First-principles data

Q: What does r2SCAN with HSE06 band edges give for F on O's site in Gd2S3-type Y2O3 (space group Pnma) (site 4c at 0.03 0.25 0.39)?
A: The (+1/0) thermodynamic transition level above the valence band edge is 4.26 eV and the donor ionization energy (+1/0) is 0.02 eV.

Q: What does DFT (r2SCAN) give for Ag7Au2 (space group P-31m)?
A: The shortest Ag–Ag bond length is 2.89 angstrom and the nearest-neighbour Ag–Au distance is 2.90 angstrom.